DFT results

Task: estimate the DFT-r2SCAN result for W2Ga (P-3m1).
Answer: energy of formation 0.20 eV/atom

Task: estimate the r²SCAN+rVV10 result for ordered YIn0.5Al0.5 (Amm2) (remark: doubtful: it includes the strain energy of another functional's geometry).
Answer: energy of formation -0.55 eV/atom

Task: estimate the HSEsol result for orthorhombic silver chromate.
Answer: energy of formation -0.92 eV/atom
As measured, it has a formation enthalpy of -712.1 kJ/mol (298 K).

Task: estimate the r²SCAN+U+rVV10 result for Na6NiBr6Cl2 (Fm-3m).
Answer: energy of formation -1.63 eV/atom

Task: estimate the r²SCAN+rVV10 result for Cs3Sm2AcTe6 (C2/m).
Answer: energy of formation -1.71 eV/atom

Q: What does DFT-r2SCAN give for Hf3PtCu2 (P4/mmm)?
A: The energy of formation is -0.42 eV/atom.

Q: What does DFT-HSE06 give for K6Hg3O (C2/m)?
A: The energy of formation is -0.41 eV/atom.

Q: What does DFT-HSE06 give for Ba2BiSbO6 (Cm) (2 + 2 superlattice)?
A: The energy of formation is -2.04 eV/atom.

Q: What does DFT-HSE06 give for VNbCo6 (P-6m2) (remark: doubtful: it includes the strain energy of another functional's geometry)?
A: The energy of formation is 0.40 eV/atom.

Task: estimate the r²SCAN+SOC result for NbW3S4Se4 (Imm2) (remark: doubtful: it includes the strain energy of another functional's geometry).
Answer: energy of formation -0.82 eV/atom

Q: What does DFT-r2SCAN give for KGaTe2 (I-42d)?
A: The energy of formation is -0.81 eV/atom.

Task: estimate the DFT-r2SCAN result for ordered ZnSn0.5Si0.5As2 (I-4).
Answer: energy of formation -0.26 eV/atom

Q: What does RPA@r²SCAN give for calcium nitride hydride (P-3m1)?
A: The energy of formation is -0.73 eV/atom.

Task: estimate the DFT-r2SCAN result for LiVMoO6 (Cm).
Answer: energy of formation -2.32 eV/atom

Q: What does r²SCAN+rVV10 give for RbLiTlSe2 (C2/m)?
A: The energy of formation is -0.95 eV/atom.

Task: estimate the DFT-HSE06 result for HfTiMnRh (P4mm) (remark: doubtful: it includes the strain energy of another functional's geometry).
Answer: energy of formation -0.36 eV/atom

Q: What does DFT-r2SCAN give for Rh4GaAs (Pmc21)?
A: The energy of formation is -0.45 eV/atom.

Task: estimate the r²SCAN+rVV10 result for RaHg2P2 (P-3m1) (remark: doubtful: it includes the strain energy of another functional's geometry).
Answer: energy of formation -0.41 eV/atom

Q: What does DFT-PBEsol give for Fe3Co6Ni2Pd4 (Cm) (Cm order with 33% unlike pairs)?
A: The energy of formation is 0.10 eV/atom.

Q: What does DFT-r2SCAN give for La3PdC (C2/m)?
A: The energy of formation is -0.42 eV/atom.

Q: What does DFT-r2SCAN give for LiAc2AgO4 (P-1)?
A: The energy of formation is -2.63 eV/atom.

Task: estimate the DFT-r2SCAN result for AgBiS2 (R-3m).
Answer: energy of formation -0.31 eV/atom
Experimentally, AgBiS2 (phase not stated) has a formation enthalpy of -118.6 kJ/mol (298 K, EMF).

Q: What does DFT-PBEsol give for Pu4LaCo3 (I4/mcm) (remark: doubtful)?
A: The energy of formation is -0.06 eV/atom.

Q: What does DFT-r2SCAN give for Y2Sc3Si4 (P21/c)?
A: The energy of formation is -0.89 eV/atom.